Simulation summary

compound; space group; case; method; remark; total magnetic moment per atom [Bohr magnetons per atom]
MnPd3Zr4; P4/mmm, #123; -; DFT-r2SCAN; -; 0.00
ε-bismuth oxide; -; -; DFT-r2SCAN; -; 0.00
CsLiNp2Se4; Cmcm; -; r²SCAN+rVV10; -; 0.00
KNi3O6Sb; C2/m, #12; -; r²SCAN+U; the magnetic order is undecided; 0.18
C2Fe2Y; Fddd, #70; -; DFT-r2SCAN; -; 0.00
FeIrMg; Imma, #74; 90° magnetic spiral; DFT-PBEsol; -; 0.00
SiClF3 (chlorotrifluorosilane); Cmc2_1, #36; -; r²SCAN+rVV10; -; 0.00
Cr2OSBr2; Pmmn; at 1 GPa; HISS; -; 1.00